* Hf1 Nb1 Zr6 (Amm2): DFT-r2SCAN hull distance 89 meV per atom, cohesion energy 5.79 eV per atom, Fermi-level density of states 0.86 per eV per atom, bare electronic specific heat coefficient γ 16.24 mJ/(mol K²), mass per unit volume 7.56 g/cc, formation energy with SOC 0.076 eV per atom